| crystal | space group | method | remark | result |
|---|---|---|---|---|
| Li3BiHgS4 | Cm | r2SCAN+rVV10 | - | total spin moment 0.00 μB per formula unit |
| trigonal Co3PdNi2 | P3m1 | PBEsol | another spin order may be lower | net moment 6.83 μB/formula unit |
| triclinic Ti5VS10 | P-1 | r²SCAN | - | M_tot 0.00 μB per formula unit |
| hexagonal Be2SiON2 | P6_3mc | r²SCAN | - | total magnetic moment 0.00 μB per formula unit |
| orthorhombic Cr2Fe | Cmcm | optB88-vdW | another spin order may be lower | magnetic moment 1.49 μB/formula unit |
| tetragonal LiLaSnP2 | I-4m2 | r²SCAN | - | total magnetic moment per formula unit 0.00 μB |
| trigonal Pb3ScAl3O6(PO4)2 | P321 | r2SCAN+rVV10 | - | total magnetic moment per formula unit 0.00 μB |
| tetragonal Rh2CoGa | P4/mmm | r²SCAN | - | total spin moment per formula unit 3.2 μB |
| orthorhombic Be2TeSe | Pmm2 | r2SCAN+rVV10 | - | magnetic moment per formula unit 0.00 μB |
| cubic PbVO3 | Pm-3m | PBE | doubtful | net magnetic moment 0.37 μB per formula unit |
| tetragonal Sc4RuCo | P4/mmm | LDA | - | total spin moment per formula unit 0.22 μB |
| orthorhombic CuGeO3 | - | PBEsol+SOC | not the ground state | magnetic moment per formula unit 0.99 μB |
| NiCo(TeO3)2 | C2 | r2SCAN+U | - | magnetic moment 1.0 μB per formula unit |
| MnPd2 | P4/mmm | r²SCAN | - | M_tot 0.00 μB per formula unit |
| BaCuO2 | P4/mmm | r2SCAN+U | - | total magnetic moment 0.00 μB/formula unit |
| NaEu2Cu2P3 | R-3m | PBE | - | total magnetic moment per formula unit 12.75 μB |
| anti-K2NiF4-type Ca4As2O | - | r²SCAN | - | net magnetic moment 0.00 μB per formula unit |
| ZnAlON | P3m1 | r²SCAN | - | total spin moment per formula unit 0.00 μB |
| ScCo4B4 | P42/nmc | PBE | - | total magnetic moment 0.00 μB per formula unit |
| tetragonal Ag4HfTe4 | I-42m | r²SCAN | - | total magnetic moment per formula unit 0.00 μB |
| trigonal TlAsTeO6 | P312 | r²SCAN | - | total spin moment 0.00 μB/formula unit |
| cubic TiCoMoAl | F-43m | LDA (VWN) | another spin order may be lower | total spin moment 2.31 μB/formula unit |
| orthorhombic NaSnVO4 | Pmc2_1 | PBE+U | - | net magnetic moment 0.00 μB per formula unit |
| GdFeO3 | Pnma | r2SCAN+U | - | magnetic moment 0.00 μB per formula unit |